{"compound": "CaTh4Pd15", "space_group": "P4/mmm", "method": "r2SCAN", "density [g/cm3]": 11.73, "energy above the lowest-energy combination of other phases [meV/atom]": 2, "cohesive energy (E_coh) [eV/atom]": 5.27, "density of states at the Fermi level [per eV per atom]": 0.14}
{"compound": "Xe", "space_group": "Im-3m", "method": "WC", "electron effective mass [m₀]": 0.46}
{"compound": "Cd5OS4", "space_group": "I-4m2", "method": "r2SCAN", "formation energy from the elements [eV/atom]": -0.9}
{"compound": "LiGaTe2", "space_group": "P3m1", "method": "r2SCAN+rVV10", "total magnetic moment per atom [Bohr magnetons per atom]": 0.0}